DFT results

formula	space group	system	functional	result	experiment
Zr5O3	P-62m	-	r²SCAN	volume 15.8 Å³ per atom	-
V3SiC	Pnma	-	r²SCAN	field gradient Vzz (Si) 2.06 ×10²¹ V/m²; field gradient's asymmetry (Si) 0.90; field gradient Vzz (C) -0.56 ×10²¹ V/m²; field gradient's asymmetry (C) 0.29	-
gallium arsenide	-	Zn substitutional on Ga complexed with an In substitutional on Ga (Zn_Ga–In_Ga)	r²SCAN	binding energy (positive if they attract) (In_Ga(0) + Zn_Ga(-1) → In_Ga–Zn_Ga(-1)) 0.00 eV	-
K2NaAlP2	Ibam, No. 72	(010) surface, terminated by K over P, from the bulk band edges	HSE	surface electron affinity -0.26 eV	-
Fe2Pt8Cu	C2/m, No. 12	-	r²SCAN	resistivity times mean free path along worst axis 18.2 ×10⁻¹⁶ Ω m²; spin polarisation of current 33 %	-
Pd5SnBi	P4/mmm, No. 123	-	r²SCAN	resistivity times mean free path along worst axis 16.9 ×10⁻¹⁶ Ω m²	-
LaRuZn2	C2/c, No. 15	-	r²SCAN	unscreened plasma energy of free electrons 3.44 eV; least unscreened plasma energy over polarisations 2.64 eV; lowest plasmon 14.20 eV; plasmonic quality −ε1/ε2 at 633 nm 0.01; sunlight absorbed by an opaque piece 43 %; daylight through a 10 nm film 20 %	-
CaMo3O(PO4)3	P21/m, No. 11	-	r²SCAN+U	bulk over shear modulus 2.06; longitudinal sound speed 5.76 km/s; transverse sound speed 3.13 km/s; mean sound speed 3.49 km/s; Debye temperature 442 K; minimum lattice thermal conductivity 1.2 W/(m K)	-
Tl3Ge2Cl7	I4/mmm, No. 139	-	r²SCAN+rVV10	energy above hull 61 meV/atom; cohesive energy 3.09 eV/atom; density 4.88 g/cm³; formation energy with spin-orbit coupling -1.010 eV/atom	-
Ag2MnSiSe4	I-42m, No. 121	-	r²SCAN+rVV10	net magnetic moment 0.00 μB per atom	-
CuClF2	P-1	-	r²SCAN+rVV10	net magnetic moment 0.25 μB per atom	-
AgCu2NbSe4	P-42m, No. 111	vanadium substitutional on Nb	r²SCAN+rVV10 with HSE06 band edges	emission width at 300 K (hole capture at charge -1) 0.17 eV	-
magnesium metasilicate perovskite	-	-	r²SCAN	energy above hull 201 meV/atom; cohesive energy 5.85 eV/atom; density 4.10 g/cm³	density 4.108 g/cm³ (orthorhombic perovskite)
indium monofluoride	Pbcm, No. 57	-	HSE	calculated band gap 0.91 eV	-
Rb2TiClBr5	I4mm, No. 107	-	r²SCAN	onset of strong absorption (10 per μm) 2.175 eV; reflectance at 589 nm 21.75 %; refractive index at 589 nm 2.714; extinction coefficient at 589 nm 0.282; refractive index at 193 nm 1.518; extinction coefficient at 193 nm 0.399	-
ZrNiSi	I4/mmm	-	optB86b-vdW	density of states within about 0.2 eV of the Fermi level 0.682 states/eV per atom	-
Li3Pb2Br7	Cmc21, No. 36	-	r²SCAN+rVV10	field gradient Vzz (Pb) -5.54 ×10²¹ V/m²; field gradient's asymmetry (Pb) 0.91	-
AuRhO2	R-3m, No. 166	-	r²SCAN	net magnetic moment 0.00 μB per atom	-
Ca2Cu2ZrS5	C2/m, No. 12	-	r²SCAN	elastic constant (C44) 28.6 GPa; elastic constant (C55) 25.1 GPa; elastic constant (C66) 43.4 GPa; elastic constant (C15) -0.8 GPa; elastic constant (C25) 0.1 GPa; elastic constant (C35) -14.6 GPa	-
alpha-quartz SiO2	P3221	Al on Si's site next to F on O's site	PBE0	binding energy (positive if they attract) (Al_Si(0) + F_O(+1) → Al_Si–F_O(+1)) 0.93 eV; binding energy (positive if they attract) (Al_Si(-1) + F_O(+1) → Al_Si–F_O(0)) 2.18 eV; binding energy (positive if they attract) (Al_Si(-1) + F_O(-1) → Al_Si–F_O(-2)) -0.91 eV	-
Na5Cr(PO4)2F2	P-3	-	r²SCAN+U	magnetisation 0.16 T	-
Nb2NiZn	P4/mmm, No. 123	-	r²SCAN	absorption of a small sphere in water (400 to 700 nm) 12 μm²/μm³; absorption of a small sphere in water (700 to 1350 nm) 5.2 μm²/μm³	-
ZrRhIrPt	Pmmm, No. 47	-	r²SCAN	field gradient Vzz (Zr) 1.34 ×10²¹ V/m²; field gradient's asymmetry (Zr) 0.93; quadrupole coupling size (Zr) 5.72 MHz; highest NQR line (Zr) 1.53 MHz; field gradient Vzz (Rh) -2.62 ×10²¹ V/m²; field gradient's asymmetry (Rh) 0.78	-
YAgOSe	R-3m, No. 166	-	r²SCAN+rVV10	formation energy -2.14 eV per atom	-
Ca2AlNbO6	P21/c	holes	HSE06 + spin-orbit coupling	Seebeck coefficient at 300 K (doping 1e+18 per cm³) 782 μV/K; Seebeck coefficient at 300 K (doping 1e+19 per cm³) 584 μV/K; Seebeck coefficient at 300 K (doping 1e+20 per cm³) 386 μV/K; Seebeck coefficient at 300 K (doping 1e+21 per cm³) 197 μV/K	-
LaMo2SbO9	C2/c, No. 15	(010) surface, terminated by 2 Sb over 2 O, 2 O and 6 O	r²SCAN	surface energy 0.40 J/m²	-
MgIn2SiN4	P21/m, No. 11	-	r²SCAN	volume 13.4 Å³ per atom	-
MnCo2NiN	P4/mmm, No. 123	-	r²SCAN	resistivity times mean free path along worst axis 16.8 ×10⁻¹⁶ Ω m²; spin polarisation of current 19 %	-
MoCuAl2	Cmmm, No. 65	-	MS-B86bl	density of states within about 0.4 eV of the Fermi level 0.379 states/eV per atom	-
C14H28N4O18S2V2	P-1, No. 2	-	r²SCAN+rVV10	Neel temperature 0.40 K; mean field temperature 4.2 K; Curie Weiss temperature -4.1 K	-
Co2PtPd	P4/mmm, No. 123	+1% [001] uniaxial strain, lateral dimensions fixed	LDA	density of states within about 0.2 eV of the Fermi level 1.159 states/eV per atom; spin polarisation near the Fermi level -66.71 %; largest spin moment on one atom 1.856 μB; magnetocrystalline anisotropy (positive for an easy axis) 0.466 meV/atom; magnetocrystalline anisotropy per volume (positive for an easy axis) 5.935 MJ/m³; orbital moment of the most magnetic element 0.101 μB	-
Cu4SiP8	I41/a, No. 88	N substitutional on P (N_P), at (0.09, 0.14, 0.37), Wyckoff 16f, defect E_form minimized over allowed chemical potentials	r²SCAN with HSE06 band edges	formation energy with Fermi level in mid gap 2.44 eV	-